With PET-OMAD-S (machine-learned potential), we obtain for ZrIr2Au [P4/mmm] a unit cell volume of 63.29 Å³ and a number of formula units Z of 1. Calculations on LiIr2O4 [Fd-3m] with r2SCAN yield a volume of the unit cell of 645.1 Å³ and a number of formula units Z of 8. Calculations on Th3SiC [Cmcm] with PBEsol yield a unit-cell volume of 461.6 Å³ and a number of formula units Z of 4. With PBE, we obtain for wurtzite CuCl [P63mc] a conventional cell volume (Z = 2) of 80.55 Å³. Calculations on gray arsenic with LDA yield a unit cell volume (hexagonal axes, 6 atoms) of 122.2 Å³. Calculations on ZrNb2Mo [P4/mmm] with LAK yield a volume of the unit cell of 78.20 Å³ and a number of atoms in the cell of 4. With r2SCAN, we obtain for Ba3Bi2InO9 [P-3m1] a cell volume (Z = 1) of 234.9 Å³. Calculations on Cu2CdTiS2Se2 [Fmm2] with PBEsol yield a volume of the conventional unit cell (32 atoms) of 671.8 Å³ and a volume per atom of 20.99 Å³. Calculations on Pb2HfZrO6 [R3] with mBEEF (remark: doubtful: it relaxed to a cell whose proportions differ from the given one's by over 8%) yield a unit-cell volume (hexagonal axes) of 543.2 Å³, a number of formula units Z of 3 and a volume per atom of 18.11 Å³. Calculations on MgNi2Ga [P4/mmm] with PBEsol yield a unit cell volume of 51.10 Å³ and a number of atoms in the cell of 4. Calculations on AgCu5Al2 [Amm2] with PBEsol yield a unit cell volume of 203.2 Å³ and a number of formula units Z of 2. Calculations on SnGe6Si [P3m1] with LDA yield a cell volume of 190.0 Å³ and a number of formula units Z of 1. With PET-OMAD-S (machine-learned potential), we obtain for Ru2CuAl6 [P-3m1] a volume of the unit cell (9 atoms) of 145.5 Å³. Calculations on sphalerite (zinc sulphide) with CHGNet 0.3.0 (machine-learned potential) yield a conventional cell volume (Z = 4) of 161.7 Å³. With SevenNet-0 (machine-learned potential), we obtain for GdLiO2 [R-3m] a cell volume (hexagonal axes, 12 atoms) of 192.5 Å³. Calculations on AgSn4 [Ccce] with PBEsol yield a volume of the unit cell of 499.1 Å³ and a number of formula units Z of 4.